sodium silver indium fluoride (Na2AgInF6) in Fm-3m; r²SCAN; volume of the unit cell 671.6 Å³; number of atoms in the cell 40
rubidium titanium tantalum telluride (Rb2TiTaTe6) in P-3m1; r²SCAN; cell volume 349.7 Å³; number of atoms in the cell 10
rubidium potassium tungsten oxide (RbKWO4) in C2/m; r²SCAN+rVV10; conventional cell volume 523.9 Å³; number of formula units Z 4; volume per atom 18.71 Å³
lithium chromium oxide (Li2CrO3) in Cmc21; r²SCAN+U; cell volume 253.7 Å³; number of atoms in the cell 24
SrFeSn3 intermetallic in I4mm; PET-OMat-S (machine-learned potential); unit cell volume (Z = 2) 256.7 Å³
Sr2TeSe in P4/mmm; GGA-PBE; volume of the conventional unit cell 138.9 Å³; number of atoms in the cell 4
lanthanum scandium oxide (LaSc3O6) in Imm2; MACE-MPA-0+D3(BJ) (machine-learned potential); conventional cell volume (20 atoms) 250.4 Å³
CsH2I in Pmmn; PBEsol+D3(BJ); cell volume 218.8 Å³; number of atoms in the cell 8; volume per atom 27.36 Å³